We ran DFT (r2SCAN) on orthorhombic ScZr<sub>5</sub>Al<sub>6</sub> (No. 71) and found that its intensity reflection coefficient at 450 nm is 48 %, its intensity reflection coefficient at 550 nm is 49 %, its intensity reflection coefficient at 633 nm is 51 % and its intensity reflection coefficient at 650 nm is 51 %.
When trigonal Y<sub>2</sub>Au<sub>2</sub>GeSi (No. 156) is calculated with DFT (r2SCAN), the intensity reflection coefficient at 450 nm is 49 %, the intensity reflection coefficient at 550 nm is 61 %, the intensity reflection coefficient at 633 nm is 63 % and the intensity reflection coefficient at 650 nm is 63 %.
When orthorhombic Ni<sub>3</sub>Cu<sub>3</sub>In<sub>2</sub> (No. 47) is calculated with DFT (r2SCAN), the intensity reflection coefficient at 450 nm is 54 %, the intensity reflection coefficient at 550 nm is 56 %, the intensity reflection coefficient at 633 nm is 56 % and the intensity reflection coefficient at 650 nm is 57 %.
We ran DFT (r2SCAN) on tetragonal PdZnAl (No. 107) and found that its intensity reflection coefficient at 450 nm is 50 %, its intensity reflection coefficient at 550 nm is 54 %, its intensity reflection coefficient at 633 nm is 60 % and its intensity reflection coefficient at 650 nm is 61 %.
When orthorhombic Sc<sub>2</sub>GaB<sub>2</sub> (No. 65) is calculated with DFT (r2SCAN), the intensity reflection coefficient at 450 nm is 44 %, the intensity reflection coefficient at 550 nm is 42 %, the intensity reflection coefficient at 633 nm is 42 % and the intensity reflection coefficient at 650 nm is 42 %.
We ran DFT (r2SCAN) on tetragonal ZrNi<sub>2</sub>ZnAl<sub>4</sub> (No. 139) and found that its intensity reflection coefficient at 450 nm is 46 %, its intensity reflection coefficient at 550 nm is 45 %, its intensity reflection coefficient at 633 nm is 44 % and its intensity reflection coefficient at 650 nm is 44 %.
When Ba2LaAl2P4 (C2/m) is calculated with r2SCAN+rVV10, the intensity reflection coefficient at 450 nm is 32 %, the intensity reflection coefficient at 550 nm is 30 %, the intensity reflection coefficient at 633 nm is 28 % and the intensity reflection coefficient at 650 nm is 27 %.
When cubic Zn<sub>4</sub>InSn (No. 216) is calculated with DFT (r2SCAN), the intensity reflection coefficient at 450 nm is 93 %, the intensity reflection coefficient at 550 nm is 93 %, the intensity reflection coefficient at 633 nm is 93 % and the intensity reflection coefficient at 650 nm is 93 %.
We ran DFT (r2SCAN) on rhombohedral YPd<sub>4</sub>GaAl<sub>2</sub> (No. 166) and found that its intensity reflection coefficient at 450 nm is 41 %, its intensity reflection coefficient at 550 nm is 63 %, its intensity reflection coefficient at 633 nm is 75 % and its intensity reflection coefficient at 650 nm is 76 %.
We ran DFT (r2SCAN) on tetragonal CaRh<sub>2</sub>Ge<sub>2</sub> (No. 139) and found that its intensity reflection coefficient at 450 nm is 40 %, its intensity reflection coefficient at 550 nm is 45 %, its intensity reflection coefficient at 633 nm is 51 % and its intensity reflection coefficient at 650 nm is 51 %.
We ran DFT (r2SCAN) on orthorhombic CaIr<sub>2</sub>In<sub>5</sub> (No. 71) and found that its intensity reflection coefficient at 450 nm is 50 %, its intensity reflection coefficient at 550 nm is 57 %, its intensity reflection coefficient at 633 nm is 56 % and its intensity reflection coefficient at 650 nm is 55 %.
We ran DFT (r2SCAN) on Ta2Co2Pd (P4/mbm) and found that its intensity reflection coefficient at 450 nm is 53 %, its intensity reflection coefficient at 550 nm is 52 %, its intensity reflection coefficient at 633 nm is 53 % and its intensity reflection coefficient at 650 nm is 53 %.
We ran DFT (r2SCAN) on CuAu3Al2 (C2/m) and found that its intensity reflection coefficient at 450 nm is 60 %, its intensity reflection coefficient at 550 nm is 63 %, its intensity reflection coefficient at 633 nm is 65 % and its intensity reflection coefficient at 650 nm is 65 %.
When Sc3Pt3Al8 (C2/m) is calculated with DFT (r2SCAN), the intensity reflection coefficient at 450 nm is 49 %, the intensity reflection coefficient at 550 nm is 51 %, the intensity reflection coefficient at 633 nm is 55 % and the intensity reflection coefficient at 650 nm is 56 %.
When hexagonal GaZr<sub>3</sub>N<sub>2</sub> (No. 194) is calculated with DFT (r2SCAN), the intensity reflection coefficient at 450 nm is 60 %, the intensity reflection coefficient at 550 nm is 64 %, the intensity reflection coefficient at 633 nm is 59 % and the intensity reflection coefficient at 650 nm is 59 %.
When NiZn15 (P-6m2) is calculated with DFT (r2SCAN), the intensity reflection coefficient at 450 nm is 70 %, the intensity reflection coefficient at 550 nm is 72 %, the intensity reflection coefficient at 633 nm is 71 % and the intensity reflection coefficient at 650 nm is 71 %.
When tetragonal TiV<sub>8</sub> (No. 139) is calculated with DFT (r2SCAN), the intensity reflection coefficient at 450 nm is 58 %, the intensity reflection coefficient at 550 nm is 59 %, the intensity reflection coefficient at 633 nm is 59 % and the intensity reflection coefficient at 650 nm is 59 %.
When orthorhombic Ta<sub>2</sub>Pd<sub>8</sub>Ga (No. 71) is calculated with DFT (r2SCAN), the intensity reflection coefficient at 450 nm is 58 %, the intensity reflection coefficient at 550 nm is 56 %, the intensity reflection coefficient at 633 nm is 55 % and the intensity reflection coefficient at 650 nm is 55 %.
We ran DFT (r2SCAN) on tetragonal Hf<sub>4</sub>PtAl (No. 97) and found that its intensity reflection coefficient at 450 nm is 49 %, its intensity reflection coefficient at 550 nm is 57 %, its intensity reflection coefficient at 633 nm is 62 % and its intensity reflection coefficient at 650 nm is 62 %.
We ran DFT (r2SCAN) on orthorhombic Ca<sub>5</sub>LaGa<sub>6</sub> (No. 65) and found that its intensity reflection coefficient at 450 nm is 60 %, its intensity reflection coefficient at 550 nm is 57 %, its intensity reflection coefficient at 633 nm is 63 % and its intensity reflection coefficient at 650 nm is 63 %.
When Gd4C2Br3 (Pnma) is calculated with DFT (r2SCAN), the intensity reflection coefficient at 450 nm is 23 %, the intensity reflection coefficient at 550 nm is 22 %, the intensity reflection coefficient at 633 nm is 24 % and the intensity reflection coefficient at 650 nm is 24 %.
When tetragonal ordered PtCd<sub>0.5</sub>Zn<sub>0.5</sub> (No. 123) is calculated with DFT (r2SCAN), the intensity reflection coefficient at 450 nm is 51 %, the intensity reflection coefficient at 550 nm is 58 %, the intensity reflection coefficient at 633 nm is 61 % and the intensity reflection coefficient at 650 nm is 61 %.
When monoclinic Pd<sub>4</sub>BiAs (No. 11) is calculated with DFT (r2SCAN), the intensity reflection coefficient at 450 nm is 52 %, the intensity reflection coefficient at 550 nm is 55 %, the intensity reflection coefficient at 633 nm is 58 % and the intensity reflection coefficient at 650 nm is 58 %.
We ran DFT (r2SCAN) on tetragonal Sc<sub>2</sub>PtAl<sub>8</sub> (No. 123) and found that its intensity reflection coefficient at 450 nm is 59 %, its intensity reflection coefficient at 550 nm is 57 %, its intensity reflection coefficient at 633 nm is 55 % and its intensity reflection coefficient at 650 nm is 54 %.